* Zr3Pd4Bi2As2 (I-42m): r²SCAN conventional cell volume 489.3 Å³, number of atoms in the cell 22, volume per atom 22.24 Å³